## tetragonal MnCuAl2 in #123
DFT (r2SCAN) results
mean field temperature: 1150 K
Curie Weiss temperature: 1150 K
magnon bandwidth: 354 meV

## orthorhombic CuZrTiO5 in #19
r2SCAN+U results
mean field temperature: 49 K
Curie Weiss temperature: -52 K
magnon bandwidth: 27 meV
fastest magnon speed: 14 km/s

## monoclinic TaVSe3 in #12
DFT (r2SCAN) results
mean field temperature: 796 K
Curie Weiss temperature: -531 K

## Ti4MnRh in P4/mmm
DFT (r2SCAN) results
mean field temperature: 542 K
Curie Weiss temperature: 517 K
magnon bandwidth: 394 meV

## K2CrAs2 in Ibam
DFT (r2SCAN) results
mean field temperature: 1380 K
Curie Weiss temperature: 1380 K
magnon bandwidth: 607 meV